| formula | space group | method | G [GPa] | elastic modulus (E) [GPa] |
|---|---|---|---|---|
| Sc2InSe4 | Cmcm | r2SCAN+rVV10 | 31 | 79 |
| thortveitite-type In2Si2O7 | - | r2SCAN+rVV10 | 69 | 183 |